{"compound": "Al3 Ce1 Fe2", "space_group": "P6/mmm", "method": "DFT-LDA", "remark": "not the ground state; doubtful", "formation energy [eV per atom]": -0.3}
{"compound": "Ga1 Sn9", "space_group": "I-4", "method": "DFT (r2SCAN)", "density [g/cm³]": 5.55, "energy above competing phases [meV/atom]": 17, "cohesive energy [eV/atom]": 3.16, "states at Fermi level [per eV per atom]": 0.27}
{"compound": "Ag5 In1 Mg4", "space_group": "P4/mmm", "method": "DFT (r2SCAN)", "states at the Fermi level per eV per atom of its element (Ag 4d)": 0.029, "states at the Fermi level per eV per atom of its element (In 5s)": 0.14, "states at the Fermi level per eV per atom of its element (In 5p)": 0.41}
{"compound": "Cu2 Mo3 O12 Yb1", "space_group": "P2_1/m", "method": "r2SCAN+U", "resistivity times mean free path along worst axis [×10⁻¹⁶ Ω m²]": 565, "spin polarisation of current [%]": -100}